[r2SCAN+rVV10] Ba2AsN2 (space group C2/m): N 2p PDOS per atom integrated over occupied states = 3.4, VBM-referenced center of mass of the occupied N 2p partial DOS = -6.94 eV
[HSE06 hybrid DFT] SrSiO3 (space group P-1), Li on Sr's site, site 2i at 0.41 0.77 0.35 (remark: further charges may be stable): (-/0) charge transition level above the VBM = 0.68 eV, (-/0) charge transition level below the CBM = 5.51 eV
[r2SCAN+SOC] Fe₂₅Mo₄ (space group #217): spin-only saturation magnetization μ₀M_s = 1.99 T
[r2SCAN meta-GGA] InCu₂Ba (space group #166): G = 20.1 GPa, Young's modulus of elasticity = 53.1 GPa, ν = 0.32, mass density = 6.26 g/cc, incompressibility K = 46.9 GPa, universal elastic anisotropy index = 1.9
[ωB97X] ordered Al₀.₂₅Ga₀.₇₅P (space group #156): theoretical smallest valence-to-conduction band gap at the same k-point = 6.728 eV
[r2SCAN+rVV10] C₂₄H₂₂K₂O₁₂P₄ (space group #2): energy separation between the two highest valence bands = 0.12 eV
[PET-OMAD-S (machine-learned potential)] ordered AgCl₀.₅I₀.₅ (space group #156): formation enthalpy = -0.34 eV per atom
[r2SCAN+rVV10] trigonal CaMg₂Sb₂(0001) on a hexagonal BaAgSb(112̄0) substrate: W_sep = 0.90 J/m^2, d_min (film–substrate) = 2.81 Å, dipole potential step across the interface = 0.09 eV
[r2SCAN+rVV10] LiRb₂As (space group #63): hole effective mass along the c axis = 3.4 m_e, m_h* (∥ a) = 4.3 m_e, hole eff. mass (b direction) = 8.5 m_e
[r2SCAN meta-GGA] Zn₃Pt₄ScLa₂ (space group #115): EFG V_zz (La) = 2.44 ×10²¹ V/m², La quadrupolar coupling constant C_Q (absolute value) = 12.2 MHz, La NQR frequency ν_NQR (highest line) = 2.60 MHz, EFG V_zz (Sc) = 0.93 ×10²¹ V/m², EFG asymmetry (Sc) = 0.00
[r2SCAN meta-GGA] GaTi₃N (space group #63): volume = 13.5 A^3/atom
[HSE06 hybrid DFT] ZnCoCa₂O₂Se₂ (space group #156) (remark: not the ground state): lowest zone-center optical phonon frequency (negative if imaginary) = 55.85 cm-1
[r2SCAN+rVV10] ZrS₃/PtTeSe van der Waals heterostructure: interlayer binding energy per unit area = 16.00 meV Å⁻², interfacial distance = 3.338 Å, interlayer dipole step = -0.108 eV
[r2SCAN+U] Fr4Mn3F10 (space group I4/mmm): net spin moment = 0.00 μB per atom
[r2SCAN meta-GGA] CaLaO₄B (space group #62): EFG V_zz (Ca) = -4.83 ×10²¹ V/m², EFG asymmetry (Ca) = 0.56, Ca quadrupolar coupling constant C_Q (absolute value) = 4.77 MHz, Ca NQR frequency ν_NQR (highest line) = 0.988 MHz, EFG V_zz (La) = 15.2 ×10²¹ V/m², EFG asymmetry (La) = 0.05
[GGA-PBEsol] Cu₂TlCsBr₃Cl (space group #1): bulk modulus B_0 = 9 GPa